Simulation summary

We ran r²SCAN on Pr2Mn2O3Se2 (space group I4/mmm) and found that its TN (without 4f moments) is 170 K, its MFA critical temperature neglecting the 4f magnetic moments is 558 K, its Curie-Weiss temperature ΘCW (4f moments not included) is -954 K, its magnon bandwidth W is 56 meV and its maximum spin-wave velocity is 16 km s⁻¹.